Simulation summary

CaTiO3 [R-3], temperature: 600; r2SCAN meta-GGA; κL along the highest-κ direction at 600 K (r2SCAN, BTE) 4.47 W/(m·K); smallest eigenvalue of the κL tensor at 600 K (r2SCAN-BTE) 3.70 W/(m·K); ratio of maximum to minimum directional lattice thermal conductivity at 600 K from the Boltzmann transport equation with the r2SCAN functional 1.21; directionally averaged lattice thermal conductivity κl at 600 K for a monoisotopic composition (Peierls–Boltzmann equation, r2SCAN) 4.22 W/(m·K); mean phonon Γ/ω at 600 K (r2SCAN BTE) 5.9 %; fractional contribution of intermode tunnelling to κph at T = 600 K from the phonon Boltzmann equation in r2SCAN 21 %
AlVO4 [C2/m], temperature: 600; r2SCAN meta-GGA; κL along the highest-κ direction at 600 K (r2SCAN, BTE) 9.32 W/(m·K); directionally averaged lattice thermal conductivity κl at 600 K for a monoisotopic composition (Peierls–Boltzmann equation, r2SCAN) 7.00 W/(m·K); τ_4ph⁻¹/τ_tot⁻¹ for heat-carrying modes (r2SCAN-BTE, T = 600 K) 11 %; phonon mean free path at 50% cumulative lattice thermal conductivity at 600 K (BTE, r2SCAN) 19.5 nm
NbO(PO4) [P4/n]; r2SCAN meta-GGA; κL along the highest-κ direction at 600 K (r2SCAN, BTE) 5.31 W/(m·K); phonon mean free path at 50% cumulative lattice thermal conductivity at 600 K (BTE, r2SCAN) 8.7 nm; directionally averaged lattice thermal conductivity κl at 600 K for a monoisotopic composition (Peierls–Boltzmann equation, r2SCAN) 4.72 W/(m·K); τ_4ph⁻¹/τ_tot⁻¹ for heat-carrying modes (r2SCAN-BTE, T = 600 K) 23 %